{"formula": "Bi1 La6 P2 Se3", "sg": "C2/m", "xc": "r²SCAN+rVV10", "interband ε2 at 3 eV": 6.0, "interband ε2 at 5 eV": 7.7}